First-principles data

NaSn$_2$Cl$_5$ [Pnnm, No. 58] | r2SCAN+rVV10 | electric field gradient V$_{zz}$ at Na -0.25 ×10²¹ V/m² | Na quadrupolar asymmetry parameter η$_Q$ 0.42 | absolute value of the nuclear quadrupole coupling constant of sodium 0.638 MHz | highest nuclear quadrupole resonance frequency of sodium 0.328 MHz